DFT results

We ran r2SCAN+rVV10 on Ag7SnTe6 (silver tin telluride) (No. 146) and found that its unit cell volume (hexagonal axes, 42 atoms) is 1101 Å³.

We ran PBEsol on Ba2UCdO6 (barium uranium cadmium oxide) (No. 225) and found that its unit cell volume is 635.6 Å³ and its number of atoms in the cell is 40.